Q: What does LAK give for InSbO4 (P-42_1m, no. 113)?
A: The computed offset of the lowest direct bandgap above the fundamental bandgap in the LAK meta-GGA is 0.00 eV.